We ran r2SCAN+rVV10 on LiBiSnCl₆ in P3̄1c, No. 163 and found that its unit cell volume is 477.9 Å³ and its number of atoms in the cell is 18.